Calculated properties

| compound | symmetry | case | method | remark | result |
|---|---|---|---|---|---|
| RuCo2Ni3Al6 | Pmm2 | - | vdW-DF2 | - | DOS near EF (about ±0.4 eV) 0.443 states/eV per atom; spin polarisation in the vicinity of the Fermi level 1.79 % |
| Ba3Sr3Ca | P63/m | Na substituting for Ca, 25% Na | GGA-PBEsol | - | DOS near EF (about ±0.4 eV) 1.472 states/eV per atom |
| AgAuIn2 | P21/c | 2 + 2 superlattice | GGA-PBEsol | - | DOS near EF (about ±0.4 eV) 0.323 states/eV per atom |
| Ru₂Si | No. 62 | - | GGA-PBEsol | - | DOS near EF (about ±0.4 eV) 0.787 states/eV per atom |
| Ti₃Ru₃IrPt₂Sn₃ | No. 44 | uniaxial strain ∥ [100]: +2.25%, transverse dimensions constant | r2SCAN+D3(BJ)-ATM | doubtful: the average over energy may be far from the value at the Fermi level itself, and can even change the other way | DOS near EF (about ±0.4 eV) 0.341 states/eV per atom |
| HfTa₅Mo₆ | No. 71 | neutral interstitial O, 24-atom supercell | GGA-PBEsol | - | DOS near EF (about ±0.4 eV) 0.724 states/eV per atom |
| Lu₄Sb₂BiAs | No. 166 | 2/2 SL | GGA-PBEsol | - | DOS near EF (about ±0.4 eV) 0.172 states/eV per atom |
| NbW₃Se₅Te₃ | No. 8 | neutral Se monovacancy (site 1 of 5), 24-atom supercell | HSE03 | - | DOS near EF (about ±0.4 eV) 0.247 states/eV per atom |